Calculated properties

| Compound | Space group | Case | Method | Remark | Result |
|---|---|---|---|---|---|
| KI (100) on a BaTe$_3$ (001) substrate | - | - | r2SCAN+rVV10 with HSE06 band edges | - | valence band offset E$_v$(KI) − E$_v$(BaTe$_3$) -0.19 eV; conduction band offset E$_c$(KI) − E$_c$(BaTe$_3$) 3.14 eV |
| LaCm$_3$O$_4$Cl$_4$ | Amm2 | - | r²SCAN | - | M$_{tot}$ 0.00 μB per formula unit |
| Ca-Pt-Bi compound CaPtBi | Pnma | - | r²SCAN | - | Ca-site V$_{zz}$ 0.29 ×10²¹ V/m²; quadrupole asymmetry parameter for calcium 0.76; unsigned quadrupole coupling constant (QCC) of Ca 0.289 MHz; highest NQR transition frequency for Ca 0.058 MHz; Bi-site V$_{zz}$ 21.9 ×10²¹ V/m²; quadrupole asymmetry parameter for bismuth 0.03 |
| titanium diphosphide | Pnma | negative charge carriers (e⁻) | r2SCAN with spin–orbit coupling | The undoped crystal's own electrons and holes change the coefficient by 10 μV/K or more up to 10²¹ per cm³ at 300 K, up to 10²¹ at 600 K and up to 10²¹ at 900 K, and the second set's often at heavier doping and lower temperature too. Those values hang on the overlap, and on giving electrons and holes the same relaxation time. r2SCAN can close a real gap | maximum S²σ/τ at 300 K 7.6 ×10¹⁰ W/(m K² s); maximum S²σ/τ at 600 K 13 ×10¹⁰ W/(m K² s); maximum S²σ/τ at 900 K 17 ×10¹⁰ W/(m K² s) |